Simulation summary

TaY3O7 (Cmcm), (010) plane strained biaxially by -3%, remaining dimensions unchanged
functional: r2SCAN
average nearest-neighbor distance: 2.064 Å
shortest Ta–neighbor distance in the first coordination shell: 1.956 Å
distance from tantalum to the furthest atom in its first coordination sphere: 1.959 Å

Mo4Ti3Ta (Pmm2), keeping the TaW3Mo4 lattice
functional: r2SCAN
average nearest-neighbor distance: 2.598 Å
avg. NN distance at the Ti site (14 neighbors): 2.944 Å

BiSb3Te6 (Imm2), (100) surface, 8.7 Å film
functional: r2SCAN
average nearest-neighbor distance: 2.856 Å
distance between the top and bottom atomic planes of the slab: 8.231 Å
closest atom–atom distance: 2.784 Å

VRuCoNi (Pmmm), on the lattice of VRuCoPt
functional: r2SCAN
remark: doubtful
average nearest-neighbor distance: 2.580 Å
avg. NN distance at the Ni site (12 neighbors): 2.630 Å

(101)-oriented Ru2WTa3 surface (P4/mmm), 9.0 Å thick film
functional: r2SCAN
average nearest-neighbor distance: 2.628 Å
distance between the top and bottom atomic planes of the slab: 7.697 Å
closest atom–atom distance: 2.499 Å

(010)-oriented Al2Ca3Ge4 surface (C2/m), 4.1 Å thick film
functional: r2SCAN
average nearest-neighbor distance: 2.688 Å
distance between the top and bottom atomic planes of the slab: 2.304 Å
closest atom–atom distance: 2.551 Å

(100)-oriented Co2HoSi2 surface (I4/mmm), 3.8 Å thick film
functional: PBEsol
average nearest-neighbor distance: 2.348 Å
distance between the top and bottom atomic planes of the slab: 2.424 Å
closest atom–atom distance: 2.256 Å

PdAu2Ta (Pmmn), keeping the TaPt2Pd lattice
functional: r2SCAN
average nearest-neighbor distance: 2.727 Å
avg. NN distance at the Au site (12 neighbors): 2.804 Å

LaRh2B2O (I4/mmm), +1.5% shear strain between [110] and [001]
functional: r2SCAN
average nearest-neighbor distance: 1.950 Å
shortest O–neighbor distance in the first coordination shell: 1.538 Å
distance from oxygen to the furthest atom in its first coordination sphere: 1.538 Å

(110)-oriented ordered W0.625Mo0.375 surface (P4/mmm), 4.4 Å thick film
functional: r2SCAN
average nearest-neighbor distance: 2.578 Å
distance between the top and bottom atomic planes of the slab: 2.096 Å
closest atom–atom distance: 2.576 Å

(010)-oriented In4AuPdSr2 surface (Amm2), 4.6 Å thick film
functional: r2SCAN
average nearest-neighbor distance: 2.865 Å
distance between the top and bottom atomic planes of the slab: 2.318 Å
closest atom–atom distance: 2.761 Å

CrB (Cmcm), +1.5% shear strain between [001] and [100]
functional: r2SCAN
average nearest-neighbor distance: 1.950 Å
shortest B–neighbor distance in the first coordination shell: 1.770 Å
distance from boron to the furthest atom in its first coordination sphere: 1.770 Å

Au2SbAsS4 (P1), (010) plane strained biaxially by -3%, remaining dimensions unchanged
functional: r2SCAN
average nearest-neighbor distance: 2.296 Å
shortest S–neighbor distance in the first coordination shell: 2.267 Å
distance from sulfur to the furthest atom in its first coordination sphere: 2.748 Å

AgCdAlTe3 (Cm), (010) surface, 8.9 Å film
functional: HSE06
average nearest-neighbor distance: 2.648 Å
distance between the top and bottom atomic planes of the slab: 7.480 Å
closest atom–atom distance: 2.539 Å

CdAu2GeSe2Te2 (Fmm2), keeping the Ag2CdGeSe2Te2 lattice
functional: r2SCAN
average nearest-neighbor distance: 2.577 Å
avg. NN distance at the Au site (4 neighbors): 2.679 Å

rocksaline MoMgN2, +1.5% shear, axes [11-20] and [0001]
functional: HSE06
average nearest-neighbor distance: 2.103 Å
shortest Mo–neighbor distance in the first coordination shell: 2.096 Å
distance from molybdenum to the furthest atom in its first coordination sphere: 2.109 Å